First-principles data

R-3m KLaO2(0001) on I-42d CuGaS2(101) | r²SCAN+rVV10 with HSE06 band edges | valence band offset ΔE_v (positive if lower in CuGaS2) 1.35 eV | conduction band offset ΔE_c (positive if lower in CuGaS2) 4.30 eV
rhombohedral Al2O3(01-12) with a rhombohedral SrCN2(11-20) overlayer, fit 2 | r²SCAN+rVV10 with HSE06 band edges | valence band offset ΔE_v (positive if lower in Al2O3) 1.42 eV | conduction band offset ΔE_c (positive if lower in Al2O3) -2.37 eV
monoclinic ScTaO4(010) with an orthorhombic MgTi2O5(110) overlayer | r²SCAN+rVV10 with HSE06 band edges | valence band offset ΔE_v (positive if lower in ScTaO4) 0.47 eV | conduction band offset ΔE_c (positive if lower in ScTaO4) -0.87 eV
tetragonal CaHCl(001) with a perovskite YScO3(100) overlayer | r²SCAN+rVV10 with HSE06 band edges | valence band offset ΔE_v (positive if lower in CaHCl) -0.17 eV | conduction band offset ΔE_c (positive if lower in CaHCl) 1.21 eV
cubic GaP(110) with a pyrite-type RuTe2(110) overlayer | r²SCAN+rVV10 with HSE06 band edges | valence band offset ΔE_v (positive if lower in GaP) -0.383 eV | conduction band offset ΔE_c (positive if lower in GaP) -1.89 eV
cubic SiC2N4(111) with a tetragonal CdAs2(100) overlayer | r²SCAN+rVV10 with HSE06 band edges | valence band offset ΔE_v (positive if lower in SiC2N4) 2.46 eV | conduction band offset ΔE_c (positive if lower in SiC2N4) -2.20 eV
trigonal MgCl2(0001) with a rhombohedral KYS2(10-14) overlayer | r²SCAN+rVV10 with HSE06 band edges | valence band offset ΔE_v (positive if lower in MgCl2) 3.77 eV | conduction band offset ΔE_c (positive if lower in MgCl2) 0.0250 eV
chalcopyrite CuAlTe2(001) with a sodalite-type Ca4Al6O13(100) overlayer | r²SCAN+rVV10 with HSE06 band edges | valence band offset ΔE_v (positive if lower in CuAlTe2) -0.732 eV | conduction band offset ΔE_c (positive if lower in CuAlTe2) 2.75 eV